Formula  Symmetry  experiment  Method  Remark  Result
tetragonal GaNb4ScB2  I4/mcm  -  r2SCAN  the magnetic order is undecided  max. atomic moment 0.22 Bohr magnetons; spontaneous magnetization 0.12 T; Fermi-level spin polarization magnitude 6 %; energetic preference for ferromagnetism over the lowest-lying alternative ordering 0.0 meV per magnetic atom
rock salt scandium monoselenide  -  a = 5.398 Å (NaCl type, 298 K)  PBEsol  -  a-axis lattice constant 5.393 Å; density 5.249 g/cm³; mean nearest-neighbour distance 2.696 Å; average distance d_avg from Se to the 6 nearest atoms 2.696 Å